rev-vdW-DF2 predicts that barium palladium bromide (BaPdBr6) (P312, no. 149) has a cell volume (8 atoms) of 299.0 Å³ and a volume per atom of 37.37 Å³. DFT-r2SCAN predicts that Be3CdSe2Te2 (R3m, no. 160) has a volume of the conventional unit cell (hexagonal axes) of 543.8 Å³, a number of formula units Z of 3 and a volume per atom of 22.66 Å³. DFT (LDA) gives indium sulfide (InS) (R3m, no. 160) a unit-cell volume (hexagonal axes, 12 atoms) of 299.2 Å³ and a volume per atom of 24.94 Å³. DFT-PBEsol predicts that KCrF3 (Pm-3m) has a unit-cell volume of 70.10 Å³ and a number of formula units Z of 1. MACE-MPA-0 (machine-learned potential) gives uranium iron germanide (U2Fe3Ge) (P6_3/mmc, no. 194) a unit cell volume of 179.0 Å³ and a number of atoms in the cell of 12. r2SCAN+U gives yttrium chromium oxide (Y2Cr2O7) (I4_1/a, no. 88) a volume of the unit cell (Z = 4) of 491.9 Å³. DFT-r2SCAN predicts that indium niobium fluoride (InNbF6) (R-3, no. 148) has a unit cell volume (hexagonal axes, Z = 3) of 388.1 Å³. DFT (LDA) predicts that Zr2As (P4/nmm) has a volume of the conventional unit cell of 112.7 Å³ and a number of atoms in the cell of 6. DFT-r2SCAN predicts that CrFe3Te4 (P-43m) (remark: doubtful) has a unit cell volume of 204.9 Å³ and a number of formula units Z of 1. vdW-DF-cx predicts that K4OBr2 (C2/m, no. 12) has a unit cell volume (14 atoms) of 405.2 Å³. DFT (LDA) gives 3R-MoSe2 (R3m) a unit-cell volume (hexagonal axes, 9 atoms) of 173.5 Å³ and a volume per atom of 19.28 Å³. DFT-r2SCAN gives HfRh3 intermetallic (Pm-3m, no. 221) a unit cell volume (4 atoms) of 60.02 Å³. EAM (force field) predicts that Fe3Co3Pt2 intermetallic (Fmmm, no. 69) has a unit cell volume of 379.4 Å³ and a number of atoms in the cell of 32. DFT-PBEsol gives barium tin telluride (BaSn2Te3) (P-3m1, no. 164) a unit cell volume of 415.5 Å³ and a number of formula units Z of 2. r2SCAN+rVV10 gives WMgSrBaO6 (F-43m, no. 216) a cell volume V (40 atoms) of 510.0 Å³ and a volume per atom of 12.75 Å³. MACE-MPA-0 (machine-learned potential) predicts that barium zirconium hafnium oxide (Ba3ZrHf2O9) (P-3m1, no. 164) has a cell volume (15 atoms) of 225.8 Å³. DFT-r2SCAN predicts that In2GeS (Pmm2) has a unit cell volume (4 atoms) of 111.2 Å³. DFT-r2SCAN predicts that indium gallium nitride (InGa6N7) (R3m, no. 160) has a unit cell volume (hexagonal axes, Z = 3) of 504.3 Å³ and a volume per atom of 12.01 Å³. DFT-HSE06 gives nickel iron oxide (Ni6Fe2O9) (R-3, no. 148) a unit cell volume (hexagonal axes) of 489.1 Å³ and a number of formula units Z of 3. LAK predicts that TaRuCoZn intermetallic (F-43m, no. 216) has a conventional cell volume of 226.8 Å³ and a number of formula units Z of 4. DFT-HSE06 predicts that Co2SrSiGe (I4mm, no. 107) (remark: doubtful: a missing or small moment may come from starting with too little spin, or none) has a cell volume of 167.7 Å³ and a number of atoms in the cell of 10. DFT-PBEsol predicts that lanthanum nitride (La2N3) (P-3m1, no. 164) has a cell volume V of 82.93 Å³ and a number of formula units Z of 1. DFT-r2SCAN gives Mo6Mg2BiCeO24 (P2_1, no. 4) a cell volume V of 1241 Å³, a number of formula units Z of 2 and a volume per atom of 18.25 Å³. DFT-r2SCAN predicts that LaGa3Ge (Cmcm) has a cell volume (Z = 4) of 420.0 Å³ and a volume per atom of 21.00 Å³.